Q: What does r2SCAN give for Ga2 Mg1 S3 Se1 [P1, no. 1]?
A: The unit cell volume is 161.5 Å³, the number of atoms in the cell is 7 and the volume per atom is 23.07 Å³.